Calculated properties

* Sn substituting for Ge or Si at the SiO2/Si0.75Ge0.25(001) interface, areal density 1.66 × 10¹⁴ cm⁻²: r²SCAN (remark: energies inside the oxide are probably several eV too high; an idealized interface; this method failed its lab check) site energy when replacing germanium in the interior of Si0.75Ge0.25, with the main interface site taken as zero 0.14 eV, site energy when replacing silicon in the interior of Si0.75Ge0.25, with the main interface site taken as zero 0.12 eV, relative energy (Si-site substitution in the 6th Si0.75Ge0.25 atomic layer vs. main interfacial site) 0.13 eV, solute energy measured from the principal interface site (substitutional for Si, third Si0.75Ge0.25 atomic plane) 0.06 eV, solute energy measured from the principal interface site (substitutional for Ge, third Si0.75Ge0.25 atomic plane) 0.00 eV, energy change on moving the impurity from the main interface site to the Si site in the first atomic layer of Si0.75Ge0.25 1.70 eV
* C impurity on the Si site at the Ag(111)/Si(111) interface, areal density 1.95 × 10¹⁴ cm⁻²: HSE06 (remark: an idealized interface; the same calculation in r2SCAN failed its lab check) E(Si site, interior of Si) − E(main interface site) 0.16 eV, relative energy (Si site in the 3rd Si atomic layer vs. main interface site) 0.00 eV
* Bi_Ge substitutional impurity at the NiGe(001)∥Ge(001) interface, areal density 1.03 × 10¹⁴ cm⁻²: HSE06 (remark: the contact is strongly strained; an idealized interface; the same calculation in r2SCAN failed its lab check) E(Ge site, interior of Ge) − E(main interface site) 1.47 eV, relative energy (Ge site in the 3rd Ge atomic layer vs. main interface site) 0.58 eV, E(Ge site, 1st atomic layer of Ge) − E(main interface site) 0.12 eV, solute energy measured from the principal interface site (substitutional for Ge, third NiGe atomic plane) 0.00 eV, site energy when replacing germanium in the interior of NiGe, with the main interface site taken as zero 1.35 eV
* Al in place of Ge at the interface of GeO2 on Ge(111), 1.79×10¹⁴ per cm²: HSE06 (remark: a nearly equal site gives another shift; energies inside the insulator are largely the cost of charging the slab; an idealized interface; this method failed its lab check) E(Ge site, interior of Ge) − E(main interface site) 2.85 eV, ΔE(X_Ge, interface) vs. main interface site 0.00 eV